Computed values

When YNi3Cu2 (space group P6/mmm) is calculated with DFT (r2SCAN), the bulk modulus B is 152 GPa.
When SnTe₃ (space group P4/mmm) is calculated with r2SCAN+rVV10, the bulk modulus B is 50 GPa.